compound & symmetry & method & magnetic anisotropy constant [MJ/m³] & magnetic anisotropy energy [meV per magnetic atom] \\
\hline
CrRh3Pt12 & P4/mmm & r2SCAN+SOC & -2.03 & -3.0 \\
Mg$_2$FePt$_9$ & P4/mmm & r2SCAN+SOC & -0.26 & -0.29 \\